Simulation summary

Formula, Space group, Functional, Energy above the convex hull [meV atom⁻¹], D(EF) [per eV per atom], γ_band [mJ/(mol K²)], Crystallographic density Dx [g cm⁻³], Fermi-level DOS including spin-orbit effects [per eV per atom]
CsHg2Np3Cl12, C2/m, r2SCAN+U, 190, 0.11, 4.9, 4.48, 0.17